Calculated properties

Within r²SCAN, the dysprosium nickel indium germanide Dy4Ni2InGe4 (C2/m, #12) is found to have a conventional cell volume (Z = 2) of 431.9 Å³.
the lanthanum boride LaB2 (I4/mmm, #139) was studied in LDA, where its unit cell volume equals 106.7 Å³ and its number of formula units Z equals 2.
intermetallic Cs2AgBi (Cmcm, #63) was studied in r2SCAN+rVV10, where its unit cell volume equals 652.2 Å³ and its number of atoms in the cell equals 16.
Within PET-MAD-S 1.6 (machine-learned potential), ordered Sr1.5Ca0.5HgSn (P-4m2, #115) is found to have a volume of the unit cell of 247.7 Å³, a number of atoms in the cell of 8 and a volume per atom of 30.96 Å³.
Within r²SCAN, the hafnium nitride Hf3N4 (Pnma, #62) is found to have a unit-cell volume (Z = 4) of 327.3 Å³ and a volume per atom of 11.69 Å³.
Within r²SCAN, intermetallic CoNi2Zn (Fm-3m, #225) is found to have a volume of the unit cell (16 atoms) of 181.3 Å³ and a volume per atom of 11.33 Å³.
Within PET-MAD-S 1.6 (machine-learned potential), intermetallic Ti3Ru2In3 (P-62m, #189) is found to have a unit cell volume (8 atoms) of 140.7 Å³ and a volume per atom of 17.59 Å³.
In2AsSb (P-4m2) was studied in revPBE+D3(BJ), where its volume of the conventional unit cell (4 atoms) equals 125.8 Å³.
Within rVV10, the molybdenum vanadium telluride MoVTe4 (Cm, #8) is found to have a unit cell volume (Z = 2) of 310.2 Å³.
Within GGA-PBEsol, intermetallic Hf3Fe4Al (R-3m, #166) is found to have a unit cell volume (hexagonal axes) of 334.3 Å³ and a number of formula units Z of 3.
Within r²SCAN, the strontium iridium oxide Sr5Ir6O18 (Im-3, #204) is found to have a volume of the unit cell (58 atoms) of 803.3 Å³.
Within mBEEF, intermetallic TiIn (P4/mmm, #123) is found to have a conventional cell volume of 37.62 Å³ and a number of formula units Z of 1.